Calculated properties

## YFe2Si2 (I4/mmm)
PBEsol+DMFT at 600 K with a fixed double counting results
relative DMFT spectral weight of the magnetic ions at the poorer gap edge (taken as 0 for no gap or a gap set by a wide band): 0.00 %
electronic heat capacity coefficient by DMFT: 41.80 mJ/(mol K²)

## V3CoNi2Si3 (Amm2), double counting: fixed, bands: pbesol, kelvin: 600
PBEsol+DMFT at 600 K with a fixed double counting results
relative DMFT spectral weight of the magnetic ions at the poorer gap edge (taken as 0 for no gap or a gap set by a wide band): 0.00 %
electronic heat capacity coefficient by DMFT: 45.9 mJ/(mol K²)

## YFe3Al9 (C2/m)
PBEsol+DMFT at 600 K with a fixed double counting results
relative DMFT spectral weight of the magnetic ions at the poorer gap edge (taken as 0 for no gap or a gap set by a wide band): 0.00 %
electronic heat capacity coefficient by DMFT: 84.1 mJ/(mol K²)

## Ni2PdCu2 (I4/mmm), double counting: fixed, bands: r2scan, kelvin: 600
r2SCAN+DMFT at 600 K with a fixed double counting results
relative DMFT spectral weight of the magnetic ions at the poorer gap edge (taken as 0 for no gap or a gap set by a wide band): 0.00 %
electronic heat capacity coefficient by DMFT: 33.0 mJ/(mol K²)

## NiPt (Pm-3m), double counting: fixed, bands: pbesol, kelvin: 600
PBEsol+DMFT at 600 K with a fixed double counting results
relative DMFT spectral weight of the magnetic ions at the poorer gap edge (taken as 0 for no gap or a gap set by a wide band): 0.00 %
electronic heat capacity coefficient by DMFT: 13.4 mJ/(mol K²)
measured: Pt0.5Ni0.5 (alloy, disordered fcc, Fm-3m): Sommerfeld coefficient 12.81 mJ/(mol K²) (polycrystal, disordered, low-temperature specific heat)

## Fe2AlB2 (Cmmm)
PBEsol+DMFT at 600 K with a fixed double counting results
relative DMFT spectral weight of the magnetic ions at the poorer gap edge (taken as 0 for no gap or a gap set by a wide band): 0.00 %
electronic heat capacity coefficient by DMFT: 28.5 mJ/(mol K²)

## V9InSn2 (P42/mmc)
PBEsol+DMFT at 600 K with a fixed double counting results
relative DMFT spectral weight of the magnetic ions at the poorer gap edge (taken as 0 for no gap or a gap set by a wide band): 0.00 %
electronic heat capacity coefficient by DMFT: 88 mJ/(mol K²)

## V3Mn2Fe (P-3m1), double counting: fixed, bands: pbesol, kelvin: 600
PBEsol+DMFT at 600 K with a fixed double counting results
relative DMFT spectral weight of the magnetic ions at the poorer gap edge (taken as 0 for no gap or a gap set by a wide band): 0.00 %
electronic heat capacity coefficient by DMFT: 17.4 mJ/(mol K²)

## NbMn6Al6Si8 (C2)
PBEsol+DMFT at 600 K with a fixed double counting results
relative DMFT spectral weight of the magnetic ions at the poorer gap edge (taken as 0 for no gap or a gap set by a wide band): 0.00 %
electronic heat capacity coefficient by DMFT: 38 mJ/(mol K²)

## La12Co6Te (Im-3)
r2SCAN+DMFT at 600 K with a fixed double counting results
relative DMFT spectral weight of the magnetic ions at the poorer gap edge (taken as 0 for no gap or a gap set by a wide band): 0.00 %
electronic heat capacity coefficient by DMFT: 68.6 mJ/(mol K²)

## CaNi5 (P6/mmm)
PBEsol+DMFT at 600 K with a fixed double counting results
relative DMFT spectral weight of the magnetic ions at the poorer gap edge (taken as 0 for no gap or a gap set by a wide band): 0.00 %
electronic heat capacity coefficient by DMFT: 42.6 mJ/(mol K²)

## TaCoNi2 (Pmmn), double counting: fixed, bands: r2scan, kelvin: 600
r2SCAN+DMFT at 600 K with a fixed double counting results
relative DMFT spectral weight of the magnetic ions at the poorer gap edge (taken as 0 for no gap or a gap set by a wide band): 0.00 %
electronic heat capacity coefficient by DMFT: 5.44 mJ/(mol K²)

## TiNbMn4 (P6_3mc), double counting: fixed, bands: r2scan, kelvin: 600
r2SCAN+DMFT at 600 K with a fixed double counting results
relative DMFT spectral weight of the magnetic ions at the poorer gap edge (taken as 0 for no gap or a gap set by a wide band): 0.00 %
electronic heat capacity coefficient by DMFT: 28.8 mJ/(mol K²)

## Zn5Cr2N7 (Cc), double counting: fixed, bands: pbesol, kelvin: 600
PBEsol+DMFT at 600 K with a fixed double counting results
relative DMFT spectral weight of the magnetic ions at the poorer gap edge (taken as 0 for no gap or a gap set by a wide band): 0.00 %
electronic heat capacity coefficient by DMFT: 34 mJ/(mol K²)

## V3Mn3Ga2 (Pn-3m), double counting: fixed, bands: r2scan, kelvin: 600
r2SCAN+DMFT at 600 K with a fixed double counting results
relative DMFT spectral weight of the magnetic ions at the poorer gap edge (taken as 0 for no gap or a gap set by a wide band): 0.00 %
electronic heat capacity coefficient by DMFT: 54.4 mJ/(mol K²)

## Hf4TiC5 (I4/m)
PBEsol+DMFT at 600 K with a fixed double counting results
relative DMFT spectral weight of the magnetic ions at the poorer gap edge (taken as 0 for no gap or a gap set by a wide band): 0.00 %
electronic heat capacity coefficient by DMFT: 3.24 mJ/(mol K²)

## HoTiGe (P4/nmm)
PBEsol+DMFT at 600 K with a fixed double counting results
remark: 4f levels left out
relative DMFT spectral weight of the magnetic ions at the poorer gap edge (taken as 0 for no gap or a gap set by a wide band): 0.00 %
electronic heat capacity coefficient by DMFT: 8.58 mJ/(mol K²)

## LiFe3Al4 (I4/mmm), double counting: fixed, bands: r2scan, kelvin: 600
r2SCAN+DMFT at 600 K with a fixed double counting results
relative DMFT spectral weight of the magnetic ions at the poorer gap edge (taken as 0 for no gap or a gap set by a wide band): 0.00 %
electronic heat capacity coefficient by DMFT: 13.6 mJ/(mol K²)

## HfMn2H2 (I-4), double counting: fixed, bands: r2scan, kelvin: 600
r2SCAN+DMFT at 600 K with a fixed double counting results
relative DMFT spectral weight of the magnetic ions at the poorer gap edge (taken as 0 for no gap or a gap set by a wide band): 0.00 %
electronic heat capacity coefficient by DMFT: 52.0 mJ/(mol K²)

## Hf2Ni2Si3 (Cmcm)
PBEsol+DMFT at 600 K with a fixed double counting results
relative DMFT spectral weight of the magnetic ions at the poorer gap edge (taken as 0 for no gap or a gap set by a wide band): 0.00 %
electronic heat capacity coefficient by DMFT: 6.58 mJ/(mol K²)

## Sc5ZrCo4 (P4/mmm)
r2SCAN+DMFT at 600 K with a fixed double counting results
relative DMFT spectral weight of the magnetic ions at the poorer gap edge (taken as 0 for no gap or a gap set by a wide band): 0.00 %
electronic heat capacity coefficient by DMFT: 27.3 mJ/(mol K²)

## VNiAl (Cmcm)
PBEsol+DMFT at 600 K with a fixed double counting results
relative DMFT spectral weight of the magnetic ions at the poorer gap edge (taken as 0 for no gap or a gap set by a wide band): 0.00 %
electronic heat capacity coefficient by DMFT: 7.95 mJ/(mol K²)

## BaCo2AsP (I4mm), double counting: fixed, bands: pbesol, kelvin: 600
PBEsol+DMFT at 600 K with a fixed double counting results
relative DMFT spectral weight of the magnetic ions at the poorer gap edge (taken as 0 for no gap or a gap set by a wide band): 0.00 %
electronic heat capacity coefficient by DMFT: 21.0 mJ/(mol K²)

## NbNiAs (Pnma)
r2SCAN+DMFT at 600 K with a fixed double counting results
relative DMFT spectral weight of the magnetic ions at the poorer gap edge (taken as 0 for no gap or a gap set by a wide band): 0.00 %
electronic heat capacity coefficient by DMFT: 0.936 mJ/(mol K²)

## MgCrSi (P4/nmm), double counting: fixed, bands: r2scan, kelvin: 600
r2SCAN+DMFT at 600 K with a fixed double counting results
relative DMFT spectral weight of the magnetic ions at the poorer gap edge (taken as 0 for no gap or a gap set by a wide band): 0.00 %
electronic heat capacity coefficient by DMFT: 24 mJ/(mol K²)

## Ti3Cr2Mn3C3 (P4/mmm), double counting: fixed, bands: r2scan, kelvin: 600
r2SCAN+DMFT at 600 K with a fixed double counting results
relative DMFT spectral weight of the magnetic ions at the poorer gap edge (taken as 0 for no gap or a gap set by a wide band): 0.00 %
electronic heat capacity coefficient by DMFT: 23 mJ/(mol K²)

## TlNi2Te3 (P-3m1)
PBEsol+DMFT at 600 K with a fixed double counting results
relative DMFT spectral weight of the magnetic ions at the poorer gap edge (taken as 0 for no gap or a gap set by a wide band): 0.00 %
electronic heat capacity coefficient by DMFT: 4.8 mJ/(mol K²)

## MnAl4 (Im-3m), double counting: fixed, bands: r2scan, kelvin: 600
r2SCAN+DMFT at 600 K with a fixed double counting results
relative DMFT spectral weight of the magnetic ions at the poorer gap edge (taken as 0 for no gap or a gap set by a wide band): 0.00 %
electronic heat capacity coefficient by DMFT: 11.0 mJ/(mol K²)

## Y2CrC2 (Pnma), double counting: fixed, bands: pbesol, kelvin: 600
PBEsol+DMFT at 600 K with a fixed double counting results
relative DMFT spectral weight of the magnetic ions at the poorer gap edge (taken as 0 for no gap or a gap set by a wide band): 0.00 %
electronic heat capacity coefficient by DMFT: 11.0 mJ/(mol K²)

## Y2Fe3CoSi4 (P4/nmm), double counting: fixed, bands: r2scan, kelvin: 600
r2SCAN+DMFT at 600 K with a fixed double counting results
relative DMFT spectral weight of the magnetic ions at the poorer gap edge (taken as 0 for no gap or a gap set by a wide band): 0.00 %
electronic heat capacity coefficient by DMFT: 54 mJ/(mol K²)

## ZrNiGa (P-62m)
r2SCAN+DMFT at 600 K with a fixed double counting results
relative DMFT spectral weight of the magnetic ions at the poorer gap edge (taken as 0 for no gap or a gap set by a wide band): 0.00 %
electronic heat capacity coefficient by DMFT: 2.28 mJ/(mol K²)

## Cr3Mn2 (P-42_1m)
r2SCAN+DMFT at 600 K with a fixed double counting results
relative DMFT spectral weight of the magnetic ions at the poorer gap edge (taken as 0 for no gap or a gap set by a wide band): 0.00 %
electronic heat capacity coefficient by DMFT: 43.0 mJ/(mol K²)